Computed values

1. monoclinic Au2 K1 Na3 P2 (Pm): r2SCAN meta-GGA unit cell volume 185.7 Å³, number of formula units Z 1
2. tetragonal Eu4 O1 Sb2 (I4/mmm): r2SCAN+rVV10 unit cell volume 391.7 Å³, number of atoms in the cell 14, volume per atom 27.98 Å³
3. rhombohedral Al1 Cu1 Se1 Te1 (R3m): PET-OMat-S (machine-learned potential) volume of the conventional unit cell (hexagonal axes, Z = 3) 304.7 Å³, volume per atom 25.39 Å³
4. orthorhombic Ba1 O4 Pd1 Pt1 (Pnma): r2SCAN meta-GGA volume of the unit cell (Z = 4) 435.1 Å³
5. orthorhombic Al1 In1 N2 (Pmc2_1): PET-OMat-S (machine-learned potential) cell volume 104.7 Å³, number of formula units Z 2
6. Sr2AuIn7 (P4mm): r2SCAN meta-GGA unit cell volume 276.0 Å³, number of atoms in the cell 10
7. orthorhombic Li1 Mg1 N1 (Pnma): r2SCAN+rVV10 unit cell volume (12 atoms) 123.1 Å³, volume per atom 10.26 Å³
8. tetragonal Cu1 Pd1 Pt2 (P4/mmm): r2SCAN meta-GGA unit cell volume 57.12 Å³, number of formula units Z 1
9. monoclinic Be2 Mg1 Te3 (Cc): r2SCAN+D3(BJ) unit cell volume (24 atoms) 612.5 Å³
10. pyrite-type MnSe2 (Pa-3): HSE06+D3 (remark: D3 may have made this false) volume of the unit cell 253.0 Å³, number of formula units Z 4
11. cubic In1 N1 (F-43m): DFT-LDA unit cell volume (Z = 4) 119.8 Å³
12. KI2 (C2/m): PET-OMAD-S (machine-learned potential) volume of the unit cell 617.7 Å³, number of formula units Z 4
13. orthorhombic Ca1 In2 Ir1 (Cmcm): r2SCAN meta-GGA cell volume V 357.9 Å³, number of formula units Z 4
14. monoclinic As1 Mg1 P1 Sn1 (Cc): r2SCAN+rVV10 unit-cell volume (16 atoms) 416.6 Å³
15. monoclinic C1 Ge1 Si2 (C2/m): GFN1-xTB (tight binding) cell volume 264.4 Å³, number of formula units Z 4, volume per atom 16.53 Å³
16. orthorhombic Fe2 Ge3 Mn1 (Cmmm): HSE06 hybrid DFT (remark: doubtful) conventional cell volume (Z = 2) 194.5 Å³, volume per atom 16.21 Å³